Simulation summary

[r²SCAN] LuAuIn (space group F-43m): M_tot per f.u. = 0.00 Bohr magnetons
[DFT-LDA] Cl1 O1 Ti1 (space group Pmmn, orthorhombic): total magnetic moment = 0.00 μB per formula unit